Simulation summary

Within r²SCAN, Ca1 H6 Ir1 Na1 (F-43m) is found to have a cell volume (Z = 4) of 369.4 Å³. Ti4CoBi2 (I4/mcm) was studied in r²SCAN, where its cell volume (Z = 4) equals 542.6 Å³. hafnium diselenide (R-3m) was studied in r2SCAN+rVV10, where its cell volume (hexagonal axes) equals 232.7 Å³ and its number of atoms in the cell equals 9. spinel hafnium(IV) nitride was studied in PET-OMat-S (machine-learned potential), where its cell volume equals 744.0 Å³ and its number of formula units Z equals 8. Rh2 Y1 Zr1 (P4/mmm) was studied in r²SCAN, where its cell volume (4 atoms) equals 75.64 Å³. Within PBEsol, Fr1 Sc1 Te2 (P63/mmc) is found to have a cell volume of 281.2 Å³ and a number of atoms in the cell of 8. Within r²SCAN, rubidium ferrite (Pna21) is found to have a cell volume (16 atoms) of 273.8 Å³ and a volume per atom of 17.11 Å³. Nb6 O29 Sr14 (P1) was studied in r2SCAN+rVV10, where its cell volume (Z = 1) equals 716.9 Å³. Cu8 Li3 Se8 (P4/mmm) was studied in r2SCAN+rVV10, where its cell volume equals 362.3 Å³ and its number of formula units Z equals 1. Ba1 Cu2 Ni3 (P6/mmm) was studied in r²SCAN, where its cell volume (Z = 1) equals 91.92 Å³ and its volume per atom equals 15.32 Å³. LiOsO3 (P321) was studied in r²SCAN, where its cell volume (Z = 4) equals 221.0 Å³. Cl1 F1 N2 Th2 (R-3m) was studied in r2SCAN+rVV10, where its cell volume (hexagonal axes) equals 676.8 Å³ and its number of formula units Z equals 6. aluminium selenide (P31) was studied in HSEsol, where its cell volume (15 atoms) equals 364.6 Å³. VNi3P3 (Pmn21) was studied in r2SCAN+rVV10, where its cell volume equals 170.5 Å³, its number of formula units Z equals 2 and its volume per atom equals 12.18 Å³. Within r²SCAN, La1 Ni4 Zn1 (P-6m2) is found to have a cell volume of 87.24 Å³ and a number of atoms in the cell of 6. ZnTcO3F3 (Pmn21) was studied in r2SCAN+rVV10, where its cell volume (16 atoms) equals 228.3 Å³ and its volume per atom equals 14.27 Å³. Within PBEsol, Ga1 N2 Sc1 (Pmmn) is found to have a cell volume of 82.71 Å³, a number of formula units Z of 2 and a volume per atom of 10.34 Å³. GaBP2 (P3m1) was studied in LDA, where its cell volume (4 atoms) equals 61.94 Å³ and its volume per atom equals 15.48 Å³. Within PET-MAD-S 1.6 (machine-learned potential), wurtzite gallium(III) arsenide is found to have a cell volume of 91.35 Å³, a number of formula units Z of 2 and a volume per atom of 22.84 Å³. Within HSE06, NaAuC2 (P4/mmm) is found to have a cell volume of 74.98 Å³, a number of formula units Z of 1 and a volume per atom of 18.74 Å³. C3 Hf2 N1 Zr2 (R-3m) was studied in PBEsol, where its cell volume (hexagonal axes, 24 atoms) equals 294.9 Å³. Be1 Na1 P1 (P4/nmm) was studied in LDA, where its cell volume (6 atoms) equals 90.09 Å³. Within PET-OMat-S+D3(BJ) (machine-learned potential), chromium diphosphide (P-6m2) is found to have a cell volume of 41.22 Å³ and a number of atoms in the cell of 3. Within r2SCAN+rVV10, Ge1 La2 Si1 Te1 (R3m) is found to have a cell volume (hexagonal axes) of 406.2 Å³ and a number of atoms in the cell of 15. Within PET-OMat-S (machine-learned potential), Ag2 As2 S3 Se2 Te1 (Cm) is found to have a cell volume of 517.2 Å³ and a number of atoms in the cell of 20. Within r²SCAN, Y1 Zn12 (I4/mmm) is found to have a cell volume of 393.6 Å³, a number of formula units Z of 2 and a volume per atom of 15.14 Å³. C1 S1 Ta2 (P3m1) was studied in r²SCAN, where its cell volume (Z = 2) equals 122.7 Å³. Within r²SCAN, Ce2 O2 Se2 V1 (C2/m) is found to have a cell volume (Z = 2) of 272.7 Å³. Within EAM (force field), Co1 Ni2 Pt2 (R3m) is found to have a cell volume (hexagonal axes, 15 atoms) of 190.6 Å³. Cr1 V5 (P63/mmc) was studied in r²SCAN, where its cell volume equals 159.6 Å³ and its number of atoms in the cell equals 12. Within r2SCAN+rVV10, O5 Pb3 Ti1 (Pmm2) is found to have a cell volume (9 atoms) of 143.4 Å³. Within PBEsol, Cs2 Mg1 Se8 Sn3 (P212121) is found to have a cell volume of 1844 Å³ and a number of atoms in the cell of 56.